Simulation summary

[HSEsol] Ga3NP2 (Imm2): calculated lowest direct bandgap = 1.073 eV
[MS1] As2OSeS (No. 1) (remark: doubtful: the cells may differ in a second way, such as a distortion that only some of them made, so their differences needn't come from the stated change): calculated lowest direct bandgap = 2.117 eV
[GW (G0W0@PBE)] wurtzite CdS, +2% biaxial strain in the (10-10) plane: calculated lowest direct bandgap = 1.865 eV [experimental value: unstrained CdS (P63mc): band gap 2.4 eV (295 K)]
[rMGGAC] Ga2AlN2P (No. 44), +1.6% biaxial strain in the (001) plane (remark: doubtful: the run may have ended in a false, metastable or unconverged electronic or spin state): calculated lowest direct bandgap = 1.025 eV
[r2SCANh] Ga4N3P (No. 215): calculated lowest direct bandgap = 0.689 eV
[DFT-HSE06] CsH2P (No. 8): calculated lowest direct bandgap = 2.959 eV
[DFT-HSE06] ordered CdS0.5Te0.5 (No. 115), +2.4% uniaxial strain along [100]: calculated lowest direct bandgap = 1.327 eV
[MS2] LaCoH6 (R-3m), -0.5% biaxial strain in the (0001) plane: calculated lowest direct bandgap = 2.637 eV